Formula, Space group, Functional, Result
Pd3Al, Cmmm, DFT-PBEsol, conventional cell volume (8 atoms) 114.6 Å³
Hg1 Mg3 S2 Se2, P3m1, DFT (LDA), conventional cell volume 199.0 Å³; number of formula units Z 1